According to DFT-r2SCAN, Li2NiP2S6 (P312, trigonal) has a volume of the unit cell (11 atoms) of 206.7 Å³ and a volume per atom of 18.79 Å³.
According to DFT (LDA), Rb2LaBiS4 (P2/m, monoclinic) has a unit cell volume of 224.9 Å³, a number of formula units Z of 1 and a volume per atom of 28.11 Å³.
At the DFT-r2SCAN level, Ge3(BO3)4 (I-43d, cubic) shows a volume of the unit cell (Z = 4) of 1144 Å³ and a volume per atom of 15.05 Å³.
At the DFT-r2SCAN level, Al3PAs2 (P3m1, trigonal) shows a cell volume (Z = 1) of 132.8 Å³.
At the r²SCAN+rVV10 level, KMgInSb2 (Pnma, orthorhombic) shows a unit cell volume of 647.8 Å³, a number of formula units Z of 4 and a volume per atom of 32.39 Å³.
According to DFT-r2SCAN, Cu2InGaS4 (I-4) has a volume of the unit cell of 359.5 Å³ and a number of atoms in the cell of 16.
According to DFT-PBEsol, Mg2Cd2S3Se (C2, monoclinic) has a unit cell volume of 782.6 Å³ and a number of formula units Z of 4.
According to B3LYP, Zn15Be16SnSe32 (I-4) has a unit cell volume (128 atoms) of 2685 Å³.
At the HSE06+D3 level, Ag2HgSnTe4 (I-42m) shows a volume of the conventional unit cell of 514.1 Å³ and a number of formula units Z of 2.
At the HSEsol level, Ca2Pd3In (R-3m, rhombohedral) shows a unit cell volume (hexagonal axes) of 357.2 Å³ and a number of formula units Z of 3.
At the Stillinger-Weber (force field) level, Hg4Te3Se (P-43m, cubic) shows a cell volume of 258.0 Å³ and a number of formula units Z of 1.
According to PBEsol0, Cd3Zn2Se4Te (Imm2) has a unit cell volume (20 atoms) of 529.5 Å³ and a volume per atom of 26.48 Å³.